Simulation summary

## Cu$_{3}$NbSe$_{2}$S$_{2}$ (Cmm2, no. 35)
r2SCAN + spin-orbit coupling results
σ$_{a}$/τ (undoped, 900 K): 0.00055 ×10¹⁸ per Ω m s
undoped electrical conductivity over relaxation time along the b axis at 900 K: 0.00051 ×10¹⁸ per Ω m s
undoped conductivity σ along lattice vector c divided by scattering time τ at 900 K: 0.00050 ×10¹⁸ per Ω m s

## Sn$_{3}$Tc on an alumina substrate
r2SCAN with HSE06 band edges results
remark: a learned potential made the glass; doubtful
barrier height Φ$_{Bp}$: 4.188 eV

## manganese sulfate (Pmn2$_{1}$, no. 31), for T = 300 K
r2SCAN+U results
upper cut-off frequency enclosing 50% of the integrated spectral thermal conductivity κ(ω): 66 cm^-1
upper cut-off frequency enclosing 90% of the integrated spectral thermal conductivity κ(ω): 166 cm^-1

## Ti$_{5}$PdPt$_{2}$ (P-4m2, no. 115)
r2SCAN results
bare plasma frequency ω$_{pl}$: 3.20 eV
Fermi velocity v$_{F}$ (rms): 2.88 ×10⁵ m/s
ρ·λ: 15.7 ×10⁻¹⁶ Ω m²
minimum unscreened plasma frequency: 2.46 eV
largest intraband plasma frequency: 3.51 eV
product of bulk resistivity and mean free path (ρ$_{0λ}$) along the optimal axis: 12.9 ×10⁻¹⁶ Ω m²

## Sr$_{2}$CaBN$_{3}$ (P4/mmm, no. 123), La$_\text{Ca}$, at the allowed chemical potentials that minimize its formation energy
r2SCAN with HSE06 band edges results
formation energy in the +1 charge state with the Fermi level at the valence band maximum: -1.18 eV
formation energy in the 0 charge state with the Fermi level at the valence band maximum: 0.52 eV

## Ba2La2Se5 (Cmce), at 300 K
r2SCAN+rVV10 results
upper cut-off frequency enclosing 50% of the integrated spectral thermal conductivity κ(ω): 37 cm^-1
upper cut-off frequency enclosing 90% of the integrated spectral thermal conductivity κ(ω): 108 cm^-1

## C$_{13}$H$_{13}$ClN$_{4}$O (P-1, no. 2)
r2SCAN+rVV10 results
E$_{hull}$: 241 meV atom⁻¹
E$_{coh}$: 4.92 eV atom⁻¹
theoretical density: 1.52 g/cc

## LaNi$_{3}$Si$_{2}$ (P6$_{3}$/mmc, no. 194)
r2SCAN results
principal EFG component V$_{zz}$ at the La site: -7.75 ×10²¹ V/m²
La quadrupolar asymmetry parameter η$_{Q}$: 0.00
absolute value of eQV_zz/h at the lanthanum nucleus: 38.6 MHz
highest NQR transition frequency for La: 8.27 MHz
principal EFG component V$_{zz}$ at the Si site: 0.50 ×10²¹ V/m²
Si quadrupolar asymmetry parameter η$_{Q}$: 0.00